Simulation summary

Compound & Space group & Case & observed & Functional & Result \\
\hline
MgCd$_{2}$MoO$_{6}$ & C2/m & - & - & DFT (r2SCAN) & density 6.40 g/cm³; cohesive energy 4.60 eV/atom \\
NbTe$_{2}$I$_{2}$ & P-1 & - & - & r2SCAN+rVV10 & density 5.97 g/cm³; energy above competing phases 23 meV/atom; cohesive energy 3.41 eV/atom \\
TlAgSe & P4/nmm & - & TlAgSe (TiNiSi type, Pnma): density = 8.93 g/cm³ (X-ray diffraction) & r2SCAN+rVV10 & density 8.67 g/cm³; energy above competing phases 5 meV/atom; cohesive energy 3.04 eV/atom \\
KNiCoF$_{6}$ & P4$_{2}$/mmc & - & - & r2SCAN+U & density 3.73 g/cm³; energy above competing phases 44 meV/atom \\
RbAuI$_{2}$Br & C2/m & non-spin-polarized & - & r2SCAN+rVV10 & density 5.54 g/cm³; cohesive energy 2.63 eV/atom \\
Ba2CaCu2O6 & I4/mmm & - & - & DFT (r2SCAN) & density 5.87 g/cm³; energy above competing phases 75 meV/atom; cohesive energy 4.77 eV/atom; states at Fermi level 0.17 per eV per atom \\
Ti3Rh4Sn4 & R-3m & - & - & DFT (r2SCAN) & density 8.27 g/cm³; cohesive energy 5.12 eV/atom; states at Fermi level 0.40 per eV per atom \\
Cr$_{4}$As$_{2}$O$_{9}$ & P321 & - & - & r2SCAN+rVV10 & density 4.70 g/cm³; energy above competing phases 13 meV/atom; cohesive energy 5.20 eV/atom \\
LiBe$_{6}$H$_{13}$ & P2$_{1}$ & - & - & DFT (r2SCAN) & density 0.77 g/cm³; energy above competing phases 18 meV/atom \\
magnesium metasilicate majorite & - & - & density = 3.52 g/cm³ (majorite) & DFT (r2SCAN) & density 3.52 g/cm³; energy above competing phases 78 meV/atom; cohesive energy 5.97 eV/atom \\
LiCoGe2O6 & P1 & - & - & r2SCAN+U & density 4.69 g/cm³; energy above competing phases 102 meV/atom \\
Li2CoO3 & Fddd & - & - & r2SCAN+U & density 4.22 g/cm³; energy above competing phases -11 meV/atom \\
CsCuTeSe$_{2}$ & C2/c & - & - & r2SCAN+rVV10 & density 5.22 g/cm³; cohesive energy 3.11 eV/atom \\
CaGa$_{2}$Se$_{4}$ (calcium selenogallate) & I-4 & - & CaGa2Se4 (BaIn2Se4 type, Fddd): density = 4.68 g/cm³ (directly measured density) & rev-vdW-DF2 & density 4.50 g/cm³ \\
CsCuMgF$_{6}$ & Imma & - & - & DFT-PBE & density 3.97 g/cm³; energy above competing phases 0 meV/atom; cohesive energy 3.88 eV/atom \\
FeVO$_{4}$ (iron vanadate) & P3$_{1}$21 & - & FeVO4 (phase not stated): density = 3.65 g/cm³ (crystalline phase) & DFT (r2SCAN) & density 2.89 g/cm³; cohesive energy 5.58 eV/atom \\
Re$_{7}$Tc$_{2}$ & R-3m & - & - & DFT (r2SCAN) & density 18.93 g/cm³; energy above competing phases 40 meV/atom; cohesive energy 7.22 eV/atom; states at Fermi level 0.78 per eV per atom \\
Pd$_{2}$Sn & P-62m & - & Pd2Sn (paolovite, Pnma): density = 11.08 g/cm³ (calculated from cell, X-ray) & DFT-PBE & density 10.49 g/cm³; energy above competing phases 3 meV/atom; cohesive energy 4.06 eV/atom; states at Fermi level 0.26 per eV per atom \\
Li$_{2}$SiH$_{6}$ & P4$_{2}$/mnm & - & - & DFT (r2SCAN) & density 1.10 g/cm³; energy above competing phases 38 meV/atom; cohesive energy 2.60 eV/atom \\
Mg$_{3}$CdTa$_{2}$O$_{9}$ & P3c1 & - & - & DFT (r2SCAN) & density 6.80 g/cm³; energy above competing phases 17 meV/atom; cohesive energy 6.03 eV/atom \\
KMnNO$_{4}$ & R-3 & - & - & r2SCAN+U & density 3.14 g/cm³; energy above competing phases 455 meV/atom \\
CdZrF$_{6}$ (cadmium hexafluorozirconate) & Fm-3m & - & - & r2SCAN+U & density 3.48 g/cm³; energy above competing phases 29 meV/atom \\
Ca2Nb2O7 & Cc & - & Ca2Nb2O7 (P21): density = 4.39 g/cm³ & DFT (r2SCAN) & density 4.41 g/cm³; energy above competing phases 39 meV/atom; cohesive energy 6.52 eV/atom \\
BiF3 & P-3m1 & - & BiF3 (phase not stated): density = 8.25 g/cm³ (293 K), cohesive energy = 3.47 eV per atom (heats of formation) & DFT (r2SCAN) & density 6.69 g/cm³; cohesive energy 3.78 eV/atom \\